Calculated properties

rev-vdW-DF2 predicts that rhombohedral CrSiS3 (space group R-3, rhombohedral) (remark: not the ground state) has a unit-cell volume (hexagonal axes, 30 atoms) of 556.8 Å³.
r2SCAN predicts that tetragonal La4Cu4O4Se3S (space group P4mm, tetragonal) has a unit-cell volume (16 atoms) of 285.4 Å³ and a volume per atom of 17.84 Å³.
PET-OMat-S (machine-learned potential) predicts that trigonal PbMg2Se3 (space group P-3m1, trigonal) has a unit-cell volume (6 atoms) of 143.0 Å³.
r2SCAN predicts that tetragonal Cu2AlGaS4 (space group I-4, tetragonal) has a unit-cell volume of 295.6 Å³, a number of formula units Z of 2 and a volume per atom of 18.47 Å³.
HSE06 predicts that monoclinic Bi2MgPtO6 (space group P21/c, monoclinic) has a unit-cell volume of 251.6 Å³ and a number of atoms in the cell of 20.
r2SCAN predicts that rhombohedral NaSc2B2O2 (space group R-3m, rhombohedral) has a unit-cell volume (hexagonal axes, 21 atoms) of 230.8 Å³.
LDA gives monoclinic SnSi5 (space group C2/m, monoclinic) a unit-cell volume (Z = 4) of 522.0 Å³.
SCAN predicts that zinc-blende SiGe has a unit-cell volume (8 atoms) of 170.6 Å³.
PBEsol predicts that orthorhombic CaBi2 (space group Cmcm, orthorhombic) has a unit-cell volume (Z = 4) of 358.2 Å³ and a volume per atom of 29.85 Å³.
PBEsol predicts that tetragonal In2GaAl2N5 (space group I-4m2, tetragonal) has a unit-cell volume of 249.8 Å³ and a number of atoms in the cell of 20.
rev-vdW-DF2 gives 2H-tungsten diselenide (space group P63/mmc, hexagonal) a unit-cell volume (Z = 2) of 124.9 Å³.
r2SCAN gives tetragonal SrAg2PbS4 (space group I-42m, tetragonal) a unit-cell volume (Z = 2) of 379.9 Å³.
r2SCAN+rVV10 predicts that wurtzite boron phosphide has a unit-cell volume of 46.52 Å³, a number of atoms in the cell of 4 and a volume per atom of 11.63 Å³.
PBEsol predicts that ZnCd2Al3Bi3S3 (space group Cm) has a unit-cell volume (24 atoms) of 652.3 Å³.
PBEsol gives cubic Cu4ZrPd3 (space group Im-3m, cubic) a unit-cell volume of 220.4 Å³, a number of atoms in the cell of 16 and a volume per atom of 13.78 Å³.
MACE-MPA-0 (machine-learned potential) gives tetragonal Ca3Ti2SnO9 (space group P4/mmm, tetragonal) a unit-cell volume (Z = 1) of 185.1 Å³.